crystal	space group	theory	formation energy [eV atom⁻¹]
C10H8CuN2O6PV	No. 2	r2SCAN+rVV10	-0.7
V2Fe4BeSi	No. 123	PBEsol	-0.5
Ga4AlN3Sb2	No. 160	PBEsol	-0.4
BaRhCuZn	No. 160	r2SCAN	-0.3
HgBeSe2	No. 122	HSE06	-0.6
PtBi2Se	R-3m	r2SCAN+rVV10	-0.3
ZrAs2	No. 58	r2SCAN	-0.9
Th2CF2	No. 164	r2SCAN	-2.4